First-principles data

formula & symmetry & functional & result \\
\hline
GaAl3As4 & Pmm2 & SevenNet-0 (machine-learned potential) & unit cell volume 188.6 Å³; number of formula units Z 1; volume per atom 23.57 Å³ \\
SrPd2P4 & I4/mmm & HSE06 & unit cell volume (Z = 2) 270.1 Å³; volume per atom 19.29 Å³ \\
TlTbS2 & R-3m & r2SCAN+rVV10 & unit cell volume (hexagonal axes, 12 atoms) 311.2 Å³ \\
BaFe2Ga5 & Immm & r²SCAN & unit cell volume 306.3 Å³; number of atoms in the cell 16 \\
CaZnTeO5 & C2/c & r²SCAN & unit cell volume 414.6 Å³; number of formula units Z 4; volume per atom 12.95 Å³ \\
Ga6PAs4Sb & Pmm2 & r²SCAN & unit cell volume 279.1 Å³; number of atoms in the cell 12 \\
PrTeF & P4/nmm & PBEsol & unit cell volume (6 atoms) 129.8 Å³ \\
SrAu2Al3 & C2/m & r²SCAN & unit cell volume 512.9 Å³; number of formula units Z 4 \\